Simulation summary

compound; space group; theory; intrinsic coherence length ξ0 from r²SCAN [nm]; r2SCAN London penetration depth λL in the clean limit [nm]; electron–phonon coupling constant times mean square phonon energy [meV²]; logarithmic moment ω_log of the Eliashberg spectral function at the r2SCAN level [meV]
Ba3Sn5; Cmcm; r²SCAN; 497; 114; 52.3; 9.0